When SrCa2As2 [P-3m1] is calculated with r2SCAN+rVV10 shifted to the HSE06 gap, the calculated absorption onset energy minus bandgap is 0.27 eV, the photon energy at which the direct absorption coefficient reaches 10 μm⁻¹ is 2.67 eV, the absorption coefficient at 589 nm from direct transitions is 0.00 per μm and the η_max of an ideal 0.5 μm thick solar cell (direct transitions only) is 11.9 %.